Within PET-MAD-S 1.6 (machine-learned potential), Cd2AsI (R3m, no. 160) is found to have a unit cell volume (hexagonal axes, Z = 3) of 402.8 Å³.